Li2Mg(CO3)2 (space group P-3, no. 147); PBE0; unit cell volume (11 atoms) 127.4 Å³
Rb2NiCrSe4 (space group Fddd, no. 70); r2SCAN+rVV10; unit cell volume 1823 Å³; number of atoms in the cell 64; volume per atom 28.48 Å³
HgSbF3 (space group R3m, no. 160); optB86b-vdW; unit cell volume (hexagonal axes) 321.6 Å³; number of formula units Z 3; volume per atom 21.44 Å³
Ba6MgZnO8 (space group R32, no. 155); PBEsol; unit cell volume (hexagonal axes) 873.5 Å³; number of formula units Z 3; volume per atom 18.20 Å³